Calculated properties

r2SCAN+rVV10 gives a tetragonal In (001)/tetragonal NbP (001) stack, fit 2 a closest atomic contact across the interface of 2.97 Å.